{"compound": "Mg3Ru2", "space_group": "No. 213", "system": "(111) face, outermost layer 3 Mg, subsurface 3 Mg and 3 Ru and, on the other side, outermost layer 3 Mg, subsurface 3 Ru", "method": "r2SCAN meta-GGA", "avg. surface energy γs [J/m²]": 1.60, "isotropic part of the mean tensile surface stress [N/m]": 1.5}
{"compound": "Sr3MnSn2O9", "space_group": "No. 164", "system": "(10-10) face, outermost layer half a plane of O, subsurface SrMnO and, on the other side, outermost layer half a plane of O, subsurface SrSnO, 2 O and SrSnO", "method": "r2SCAN+U", "avg. surface energy γs [J/m²]": 1.32, "occupied surface-state energy referenced to the valence band top [eV]": 0.50, "isotropic part of the mean tensile surface stress [N/m]": 0.7}
{"compound": "Pt5SnP", "space_group": "No. 123", "system": "(101) face, outermost layer Pt, subsurface Pt and Pt and, on the other side, outermost layer Pt, subsurface Pt and SnP", "method": "r2SCAN meta-GGA", "avg. surface energy γs [J/m²]": 1.25, "isotropic part of the mean tensile surface stress [N/m]": 1.5}
{"compound": "SrZn5", "space_group": "P6/mmm", "system": "(10-10) surface, ending in Zn over 2 Zn and, on the other side, ending in SrZn over Zn", "method": "r2SCAN meta-GGA", "avg. surface energy γs [J/m²]": 0.91, "isotropic part of the mean tensile surface stress [N/m]": 1.2}
{"compound": "CuMnFeS4", "space_group": "No. 91", "system": "(100) face, outermost layer 2 S, subsurface 2 Mn and, on the other side, outermost layer Cu2MnFeS4, subsurface 2 S and 2 Fe", "method": "r2SCAN meta-GGA", "avg. surface energy γs [J/m²]": 0.70, "isotropic part of the mean tensile surface stress [N/m]": 0.3}
{"compound": "B2 FeCo", "system": "(111) face, outermost layer Co, subsurface Fe and, on the other side, outermost layer Fe, subsurface Co", "method": "r2SCAN meta-GGA", "avg. surface energy γs [J/m²]": 2.95, "isotropic part of the mean tensile surface stress [N/m]": 2.2}
{"compound": "NbGa2Al", "space_group": "No. 119", "system": "(101) face, outermost layer Ga, subsurface Al and, on the other side, outermost layer Ga, subsurface Nb", "method": "r2SCAN meta-GGA", "avg. surface energy γs [J/m²]": 1.93, "isotropic part of the mean tensile surface stress [N/m]": 1.6}
{"compound": "double perovskite Ba2CaOsO6", "system": "(100) face, outermost layer half a plane of O, subsurface 2 Ba and, on the other side, outermost layer half a plane of O, subsurface CaOsO4", "method": "r2SCAN meta-GGA", "avg. surface energy γs [J/m²]": 1.12, "isotropic part of the mean tensile surface stress [N/m]": 0.9}